Simulation summary

## BaF2(110) [Fm-3m] deposited on AlSb(110) [F-43m]
r2SCAN+rVV10 with HSE06 band edges results
VBO (BaF2 − AlSb): -5.98 eV
CBO (BaF2 − AlSb): 1.30 eV

## SiC(100) [F-43m] deposited on Ba2PbO4(001) [I4/mmm]
r2SCAN+rVV10 with HSE06 band edges results
VBO (SiC − Ba2PbO4): 1.45 eV
CBO (SiC − Ba2PbO4): 1.26 eV

## Ba2In2O5(100) [Ima2] deposited on CaHCl(001) [P4/nmm]
r2SCAN+rVV10 with HSE06 band edges results
VBO (Ba2In2O5 − CaHCl): 0.0370 eV
CBO (Ba2In2O5 − CaHCl): -2.71 eV

## ZnS(110) [F-43m] deposited on CaTiO3(100) [Pnma]
r2SCAN+rVV10 with HSE06 band edges results
VBO (ZnS − CaTiO3): 2.34 eV
CBO (ZnS − CaTiO3): 1.82 eV